First-principles data

Formula  Symmetry  Method  Result
Ba2CaSb2  Ibam  r2SCAN+rVV10  hole effective mass along b 0.25 m₀; effective mass of holes in the c direction 0.32 m₀; hole effective mass along [100] 2.1 m₀
Rb5Te3  I4/m  r2SCAN+rVV10  hole effective mass mh* in the (001) plane 6.5 m₀; effective mass of holes in the c direction 3.7 m₀
ZnC4N4H2S6  Pbcn  r2SCAN+rVV10  effective mass of holes in the c direction 4.8 m₀; hole effective mass along [100] 8.1 m₀
warwickite-type CoFeO(BO3)  -  r2SCAN+U  hole effective mass along b 3.9 m₀; hole effective mass along [100] 4.0 m₀; effective mass of holes in the c direction 17 m₀
Fr3H2Br  P-3m1  r2SCAN+rVV10  hole effective mass mh* in the (001) plane 1.2 m₀; effective mass of holes in the c direction 3.6 m₀
CaGeIrO5  C2/c  r²SCAN  effective mass of holes in the c direction 0.56 m₀; hole effective mass along b 17 m₀; effective mass of holes normal to the (100) plane 27 m₀
LiBaCoH6  P312  r²SCAN  hole effective mass mh* in the (001) plane 42 m₀; effective mass of holes in the c direction 5.8 m₀
KCuPdSe5  P21/m  r²SCAN  mh* (17° from c) 1.1 m₀; effective mass of holes at 17° to the bc-plane normal 1.4 m₀; hole effective mass along b 1.7 m₀
RbLaTiSe4  P21/m  r2SCAN+rVV10  hole effective mass along b 0.45 m₀; hole mass 21° off [10−1] 1.7 m₀; hole mass 4° off [101] 7.8 m₀
Tl2GaVCl6  P-1  r2SCAN+U+rVV10  effective mass of holes at 7° to the bc-plane normal 1.9 m₀; hole effective mass at 7° from the b axis 2.0 m₀; mh at 14° to the (001) plane normal 2.6 m₀
CeAg2ZnF8  P-1  r²SCAN  hole mass 26° off [011] 9.7 m₀; effective mass of holes at 3° to the bc-plane normal 16 m₀
gadolinium vanadate  P4/nbm  r²SCAN  hole effective mass mh* in the (001) plane 2.6 m₀; effective mass of holes in the c direction 28 m₀
ScSnO2F  P4mm  r²SCAN  hole effective mass mh* in the (001) plane 1.2 m₀; effective mass of holes in the c direction 2.9 m₀
LiPuO3  Pnma  r²SCAN  effective mass of holes in the c direction 2.2 m₀; hole effective mass along [100] 2.4 m₀; hole effective mass along b 3.6 m₀
NaSm3GeS7  P63  r²SCAN  hole effective mass mh* in the (001) plane 1.6 m₀; effective mass of holes in the c direction 1.7 m₀
Rb3Pd2F7  I4/mmm  r²SCAN  hole effective mass mh* in the (001) plane 1.9 m₀